Task: estimate the PET-OMAD-S (machine-learned potential) result for B2NP [P3m1, No. 156].
Answer: unit cell volume 34.71 Å³ and number of formula units Z 1

Task: estimate the SevenNet-0 (machine-learned potential) result for CaLi4As2 [R-3m].
Answer: unit cell volume (hexagonal axes, Z = 3) 381.4 Å³

Q: What does revPBE give for rock-salt GeS [Fm-3m]?
A: The unit cell volume (8 atoms) is 163.8 Å³.

Task: estimate the r2SCAN result for rock-salt tin monophosphide.
Answer: unit cell volume (8 atoms) 171.1 Å³ and volume per atom 21.39 Å³